{"compound": "BaSrCd2F8", "space_group": "I-4", "method": "r2SCAN shifted to the HSE06 gap", "refractive index at long wavelengths": 1.53, "electronic permittivity": 2.33, "refractive index at 589 nm": 1.54, "birefringence at long wavelengths": 0.001, "birefringence at 589 nm": 0.001, "Abbe number": 78}